First-principles data

Formula & Space group & Method & Result \\
\hline
Li₄Au & I4/m, tetragonal & PBEsol & conventional cell volume (10 atoms) 156.3 Å³ \\
SnHf₅Sb₂ & I4/mcm, tetragonal & r2SCAN & conventional cell volume (Z = 4) 688.4 Å³ \\
Mg4V2O9 & P-3c1 & PBE+U & conventional cell volume 308.7 Å³; number of formula units Z 2; volume per atom 10.29 Å³ \\
Cu₃Ag₂F₈ & C2/m, monoclinic & PBEsol & conventional cell volume 350.3 Å³; number of atoms in the cell 26; volume per atom 13.47 Å³ \\